compound; space group; functional; result
CsPoF6; R-3m; r²SCAN shifted to the HSE06 gap; direct absorption coefficient at 589 nm 0.00 per μm
cubic CdRh2S4; Fd-3m; r²SCAN shifted to the HSE06 gap; "direct absorption coefficient at 589 nm 0.00 per μm; theoretical maximum power conversion efficiency of a 0.5 μm thick solar cell from direct absorption 14.5 %"
tetragonal BaFSbTe2; P4/nmm; r²SCAN+rVV10 shifted to the HSE06 gap; "direct absorption coefficient at 589 nm 45 per μm; theoretical maximum power conversion efficiency of a 0.5 μm thick solar cell from direct absorption 4.0 %"
cubic Be5Pt; F-43m; r²SCAN shifted to the HSE06 gap; "direct absorption coefficient at 589 nm 36 per μm; theoretical maximum power conversion efficiency of a 0.5 μm thick solar cell from direct absorption 3.7 %"
monoclinic Na3Pu2ScSe6; C2/m; r²SCAN+rVV10 shifted to the HSE06 gap; direct absorption coefficient at 589 nm 0.00 per μm
Ba2NF; Fd-3m; r²SCAN shifted to the HSE06 gap; "direct absorption coefficient at 589 nm 0.053 per μm; theoretical maximum power conversion efficiency of a 0.5 μm thick solar cell from direct absorption 14.9 %"
spinel Hf3N4; -; r²SCAN shifted to the HSE06 gap; "direct absorption coefficient at 589 nm 0.083 per μm; theoretical maximum power conversion efficiency of a 0.5 μm thick solar cell from direct absorption 12.6 %"
cubic ordered Mg0.125Cd0.875Te; F-43m; r²SCAN+rVV10 shifted to the HSE06 gap; "direct absorption coefficient at 589 nm 3.8 per μm; theoretical maximum power conversion efficiency of a 0.5 μm thick solar cell from direct absorption 26.3 %"
cubic BiLi3; -; r²SCAN shifted to the HSE06 gap; "direct absorption coefficient at 589 nm 5.4 per μm; theoretical maximum power conversion efficiency of a 0.5 μm thick solar cell from direct absorption 11.1 %"